Computed values

| crystal | space group | functional | result |
|---|---|---|---|
| Cd4SSeTe2 | R3m | MACE-MPA-0 (machine-learned potential) | conventional cell volume (hexagonal axes) 779.3 Å³; number of formula units Z 3; volume per atom 32.47 Å³ |
| AgCuHgSiS4 | I-4 | r2SCAN+D3(BJ)-ATM | cell volume V (Z = 2) 327.0 Å³ |
| Na2CdGeS4 | I-4 | r2SCAN+rVV10 | volume of the conventional unit cell (16 atoms) 387.0 Å³ |
| AgAlO2 (silver aluminum oxide) | I-42d | vdW-DF2 | volume of the unit cell (16 atoms) 219.5 Å³ |
| RuB | Immm | PET-MAD-S 1.6 (machine-learned potential) | conventional cell volume 81.48 Å³; number of atoms in the cell 8 |
| GeIn2S2Te2 | Imm2 | DFT (PBEsol) | conventional cell volume 353.4 Å³; number of atoms in the cell 14 |
| Cu (copper) | - | WC | conventional cell volume 46.01 Å³; number of atoms in the cell 4; volume per atom 11.50 Å³ |
| ordered CaPb2Te0.5Se1.5S | Pmm2 | r2SCAN meta-GGA | unit cell volume 343.3 Å³; number of atoms in the cell 12 |